DFT results

TiTaNi in Fmmm, orthorhombic by SevenNet-l3i5 (machine-learned potential) → volume of the unit cell (24 atoms) 364.7 Å³
ThNiAs$_2$ in P4/nmm, tetragonal by r2SCAN → cell volume (8 atoms) 156.2 Å³
MoAsP in C2/m, monoclinic by PET-OMAD-S (machine-learned potential) → volume of the unit cell 186.3 Å³, number of formula units Z 4
Sc$_2$AlN$_3$ in I4/mmm, tetragonal by PET-OMat-S (machine-learned potential) → volume of the conventional unit cell (Z = 2) 128.1 Å³
cubic BaF$_2$ by PBE → unit cell volume (12 atoms) 251.4 Å³, volume per atom 20.95 Å³
Li3YBi2Se2S4 in P-3m1 by r2SCAN+D4 → cell volume 260.4 Å³, number of formula units Z 1
Bi16Ti15SnO56 in P-1 by r2SCAN → conventional cell volume (88 atoms) 1131 Å³, volume per atom 12.85 Å³
LaBr$_2$Cl in Pm, monoclinic by PBE → conventional cell volume 244.3 Å³, number of formula units Z 2, volume per atom 30.53 Å³
L12 MnZn$_3$ by PBE (remark: not the ground state) → volume of the conventional unit cell 55.36 Å³, number of formula units Z 1, volume per atom 13.84 Å³
LaOsSi in P4/nmm, tetragonal by PBE → unit cell volume (6 atoms) 130.7 Å³
Zr$_3$GeC$_2$ in P6$_3$/mmc, hexagonal by r2SCAN → cell volume V (12 atoms) 185.2 Å³
Y$_4$Ni$_6$TlInGe$_8$ in I$\bar{4}$2m, tetragonal by PET-OMat-S (machine-learned potential) → unit cell volume (Z = 2) 704.1 Å³
Tl$_2$BaHgF$_6$ in R3, rhombohedral by PBEsol → unit cell volume (hexagonal axes) 629.4 Å³, number of formula units Z 3, volume per atom 20.98 Å³
BaMnF$_4$ in Cmc2$_1$, orthorhombic by HSE06+D3 → unit cell volume (Z = 4) 377.5 Å³
RbCl$_2$F in P4/mmm, tetragonal by PBEsol → unit cell volume (Z = 1) 106.1 Å³, volume per atom 26.52 Å³
Pd in Fd$\bar{3}$m, cubic by PBE → conventional cell volume 389.7 Å³, number of atoms in the cell 24, volume per atom 16.24 Å³
Cd$_4$SSe$_3$ in P3m1, trigonal by PBEsol → conventional cell volume (8 atoms) 217.9 Å³, volume per atom 27.24 Å³
BaSr$_2$LaRuZnO$_8$ in Amm2, orthorhombic by PBEsol → conventional cell volume (28 atoms) 393.1 Å³
Ba$_3$Ga$_8$ in Immm, orthorhombic by r2SCAN → cell volume 568.3 Å³, number of formula units Z 2
VAg$_8$ in I4/mmm, tetragonal by r2SCAN → conventional cell volume 311.1 Å³, number of formula units Z 2
PdGeF$_6$ in P$\bar{3}$1c, trigonal by r2SCAN → unit cell volume (Z = 2) 194.2 Å³
NbIrSi in Pnma, orthorhombic by MACE-MPA-0 (machine-learned potential) → volume of the conventional unit cell (12 atoms) 179.8 Å³, volume per atom 14.99 Å³
Y$_2$(C$_2$O$_4$)$_3$ in C2/m, monoclinic by HSE06 → conventional cell volume 732.0 Å³, number of formula units Z 2
TaNb2MoAs4 in Pmm2 by PET-OMAD-S (machine-learned potential) → volume of the conventional unit cell (Z = 1) 134.0 Å³, volume per atom 16.75 Å³
Tl3UBr2Cl6 in C2/m by r2SCAN+rVV10 → volume of the conventional unit cell (Z = 2) 810.2 Å³
TaW$_6$Cu in P4/mmm, tetragonal by SevenNet-0 (machine-learned potential) → cell volume V (Z = 1) 127.4 Å³, volume per atom 15.93 Å³
CuSbTe in Pnma, orthorhombic by r2SCAN → conventional cell volume 341.3 Å³, number of atoms in the cell 12
HfZrS$_3$Se in P3m1, trigonal by MACE-MPA-0+D3(BJ) (machine-learned potential) → unit cell volume 134.5 Å³, number of formula units Z 1, volume per atom 22.41 Å³
Pd$_6$Au$_5$Bi in Immm, orthorhombic by r2SCAN → cell volume V (Z = 2) 402.7 Å³
Cs$_2$AgF$_4$ in Cmce, orthorhombic by PBEsol → cell volume (28 atoms) 580.2 Å³
Ru$_2$PtNiAl$_4$ in Pm, monoclinic by PBE → cell volume V 116.2 Å³, number of atoms in the cell 8
Ca$_3$RuO$_5$ in P2$_1$, monoclinic by r2SCAN → volume of the conventional unit cell 938.9 Å³, number of atoms in the cell 72